{"formula": "Ni2PdSb", "sg": "Pmmn", "xc": "DFT (r2SCAN)", "unscreened free-carrier plasma energy ħω_p [eV]": 5.40, "minimum unscreened ħω_p over polarizations [eV]": 4.97, "lowest plasmon energy [eV]": 15.32, "plasmonic quality factor −ε1/ε2 at 633 nm": 0.09, "solar-weighted absorptance of an optically thick sample [%]": 41, "T_vis of a 10 nm film [%]": 31}
{"formula": "C22H18Br2N2O8", "sg": "C2/m", "xc": "r2SCAN with spin–orbit coupling", "VB spin splitting [meV]": 0.00, "valence-band spin-splitting coefficient α [eV Å]": 0.00, "spin-splitting energy ΔE (CB) [meV]": 0.00, "spin-splitting strength α in the conduction band [eV Å]": 0.00}
{"formula": "O12Ru3Sr4", "sg": "Pmn21", "xc": "hybrid DFT (HSE06)", "theoretical energy gap [eV]": 0.00}
{"formula": "NaPaSe2S", "sg": "Cmcm", "xc": "r2SCAN+rVV10 shifted to the HSE06 gap", "theoretical absorption threshold measured from the band-gap energy [eV]": 0.15, "direct-transition absorption onset at α = 10 × 10⁴ cm⁻¹ [eV]": 2.50, "direct contribution to the absorption coefficient at 589 nm [per μm]": 0.00, "η_max of an ideal 0.5 μm thick solar cell (direct transitions only) [%]": 14.2}